Calculated properties

compound  symmetry  system  theory  remark  result
Ag₈Ge  No. 139  (1 0 0)-oriented surface, 8.6 Å film  GGA-PBEsol  -  calculated bandgap energy 0.0 eV
Bi₅O₅ICl₄  No. 130  -  r2SCAN+rVV10  -  formation energy -1.4 eV/atom
Rh₃Zn  No. 139  -  r²SCAN  -  ab-plane electron-phonon resistivity at 300 K 9.034 uOhm cm; phonon-induced electrical resistivity in the c direction at 300 K 22.26 uOhm cm; total EPC strength λ 0.201; mean free path of electrons at 300 K 11.29 nm
CuCa₃N₂O  No. 123  -  HSE  -  stiffness matrix element C33 236.6 GPa; stiffness matrix element C44 45.49 GPa; VRH Poisson's ratio 0.293; isotropic aggregate VP 6.601 km s⁻¹; transverse elastic wave velocity in the polycrystal 3.573 km s⁻¹; elastic Debye temperature θD 481.9 K
Rh₂ZnTe₄  No. 227  -  r2SCAN+rVV10  -  E_hull 52 meV/atom; cohesive energy (E_coh) 3.77 eV/atom; ρ 7.46 g/cc; formation energy per atom including spin-orbit coupling -0.424 eV/atom
InGeSe₃  No. 162  (101̄3)-oriented surface, Se-terminated, with Se, Ge (out of GeSe), Se (out of GeSe), In, Se and Se beneath  r2SCAN+rVV10  -  out-of-plane displacement of outer selenium atoms (positive away from the slab centre) -0.08 Å
SnThK₂Te₄  No. 10  -  r2SCAN+rVV10  -  mean Bader atomic volume of potassium 22.7 Å3; mean Bader atomic volume of thorium 24.5 Å3; mean Bader atomic volume of tin 26.1 Å3; mean Bader atomic volume of tellurium 50.0 Å3
junction between β-Al₀.₅Ga₁.₅O₃ and β-Al₁.₅Ga₀.₅O₃, (001) orientation, at the in-plane lattice constant of β-Al₀.₅Ga₁.₅O₃  -  -  a dielectric-dependent hybrid + SOC  this method failed a lab check: barrier for holes  Ev(β-Al₀.₅Ga₁.₅O₃) - Ev(β-Al₁.₅Ga₀.₅O₃) 0.270 eV
Ba2SrTeO6  R-3  (0001) surface, ending in half a plane of Sr over Ba  r²SCAN  -  out-of-plane displacement of outer strontium atoms (positive away from the slab centre) -0.16 Å
ScSrSi₄N₇  No. 186  -  r²SCAN  -  linear strain along a (%) per 1% increase in volume 0.34; relative change in cell parameter c (%) for a relative volume change of 1% 0.32
Al₂Cd₅Te₈  No. 119  -  r2SCAN+rVV10  -  ρ 5.44 g/cc; E_hull (compound itself excluded from the hull) 15 meV/atom; cohesive energy (E_coh) 2.80 eV/atom
Mo₂MgCaN₆  No. 1  +1% biaxial strain in the (010) plane  SCAN  -  orientationally averaged effective hole mass (harmonic average) 1.082 m0